{"compound": "Hf3TiCN3", "space_group": "Pmmm", "method": "PET-OMAD-S (machine-learned potential)", "unit cell volume (Z = 1) [Å³]": 89.03}
{"compound": "TaOsGe", "space_group": "F-43m", "method": "DFT-r2SCAN", "unit cell volume [Å³]": 216.2, "number of atoms in the cell": 12}
{"compound": "trigonal Ga6PAs5", "space_group": "P3m1", "method": "PET-OMAD-S+D3(BJ) (machine-learned potential)", "unit cell volume [Å³]": 258.6, "number of atoms in the cell": 12, "volume per atom [Å³]": 21.55}
{"compound": "orthorhombic AlTi5ZrP2", "space_group": "Amm2", "method": "DFT-r2SCAN", "unit cell volume [Å³]": 293.8, "number of atoms in the cell": 18, "volume per atom [Å³]": 16.32}
{"compound": "triclinic SbSe3", "space_group": "P-1", "method": "r2SCAN+rVV10", "unit cell volume (Z = 6) [Å³]": 685.9, "volume per atom [Å³]": 28.58}
{"compound": "monoclinic PdRuSi2", "space_group": "P21", "method": "DFT-PBEsol", "unit cell volume (8 atoms) [Å³]": 104.9}
{"compound": "TaNbN2", "space_group": "P-62m", "method": "PET-OMAD-S (machine-learned potential)", "unit cell volume (12 atoms) [Å³]": 127.8}
{"compound": "rhombohedral Co4FeTiGe2", "space_group": "R-3m", "method": "DFT-r2SCAN", "unit cell volume (hexagonal axes) [Å³]": 285.8, "number of atoms in the cell": 24}
{"compound": "hexagonal rhenium diboride", "method": "DFT-PBEsol", "unit cell volume (Z = 2) [Å³]": 54.19}
{"compound": "orthorhombic InHf2Si2", "space_group": "Immm", "method": "DFT-r2SCAN", "unit cell volume [Å³]": 180.1, "number of formula units Z": 2}
{"compound": "RaWO4", "space_group": "I41/amd", "method": "DFT-r2SCAN", "unit cell volume [Å³]": 492.7, "number of atoms in the cell": 24}
{"compound": "V2Ta Laves phase", "space_group": "Fd-3m", "method": "mBEEF", "unit cell volume [Å³]": 352.0, "number of formula units Z": 8, "volume per atom [Å³]": 14.66}
{"compound": "tetragonal CdPd5Sb", "space_group": "P4/mmm", "method": "BEEF-vdW", "unit cell volume (Z = 1) [Å³]": 127.4}
{"compound": "AlGaTe2", "space_group": "P4/mmm", "method": "DFT-PBEsol", "unit cell volume (4 atoms) [Å³]": 96.82}
{"compound": "trigonal Al2Cu2Pt", "space_group": "P3m1", "method": "DFT (LDA)", "unit cell volume [Å³]": 71.14, "number of formula units Z": 1}
{"compound": "tetragonal Pd2RhTh", "space_group": "P42/mmc", "method": "DFT-r2SCAN", "unit cell volume [Å³]": 143.4, "number of atoms in the cell": 8}
{"compound": "tetragonal GaCr2", "space_group": "I4/mmm", "method": "DFT-r2SCAN", "unit cell volume [Å³]": 73.52, "number of formula units Z": 2}
{"compound": "rhombohedral Sn4Ge3Si3", "space_group": "R3m", "method": "DFT-r2SCAN", "unit cell volume (hexagonal axes, 30 atoms) [Å³]": 799.3}
{"compound": "trigonal Sn2Au2LaBa", "space_group": "P-3m1", "method": "DFT-PBEsol", "unit cell volume [Å³]": 165.8, "number of atoms in the cell": 6}
{"compound": "rhombohedral DyRbO2", "space_group": "R-3m", "method": "SevenNet-0 (machine-learned potential)", "unit cell volume (hexagonal axes, 12 atoms) [Å³]": 210.1}
{"compound": "Heusler SnPd2Gd", "method": "DFT-PBE", "unit cell volume (16 atoms) [Å³]": 320.8}
{"compound": "orthorhombic Bi3Cd2Na3", "space_group": "Cmcm", "method": "r2SCAN+rVV10", "unit cell volume [Å³]": 956.5, "number of formula units Z": 4}
{"compound": "orthorhombic Sn2SrBa3O8", "space_group": "Amm2", "method": "MACE-MPA-0 (machine-learned potential)", "unit cell volume [Å³]": 465.3, "number of formula units Z": 2}
{"compound": "4H-ZnS", "space_group": "P63mc", "method": "DFT-PBE", "unit cell volume (8 atoms) [Å³]": 161.4, "volume per atom [Å³]": 20.17}
{"compound": "rhombohedral In6BAs7", "space_group": "R3m", "method": "MACE-MPA-0 (machine-learned potential)", "unit cell volume (hexagonal axes) [Å³]": 1157, "number of atoms in the cell": 42}
{"compound": "triclinic VTa7Ga8F48", "space_group": "P1", "method": "DFT-r2SCAN", "unit cell volume (Z = 1) [Å³]": 1082}
{"compound": "tetragonal Bi4BaO6Br2", "space_group": "I4/mmm", "method": "HSE06+D3(BJ)", "unit cell volume (Z = 2) [Å³]": 484.9}
{"compound": "tetragonal Zn4S3Te", "space_group": "I-42m", "method": "DFT-PBEsol", "unit cell volume (16 atoms) [Å³]": 338.6, "volume per atom [Å³]": 21.16}
{"compound": "TiTaGe2", "space_group": "P4/mmm", "method": "MACE-MPA-0 (machine-learned potential)", "unit cell volume [Å³]": 65.43, "number of formula units Z": 1}
{"compound": "orthorhombic In2Rh3Hf", "space_group": "Cmmm", "method": "DFT-r2SCAN", "unit cell volume (24 atoms) [Å³]": 400.9}
{"compound": "cubic Ag2O", "space_group": "Pn-3m", "method": "DFT-PBEsol", "unit cell volume (6 atoms) [Å³]": 104.9, "volume per atom [Å³]": 17.48}
{"compound": "ThCr2Si2-type Co2LaP2", "method": "DFT-r2SCAN", "unit cell volume [Å³]": 159.5, "number of formula units Z": 2}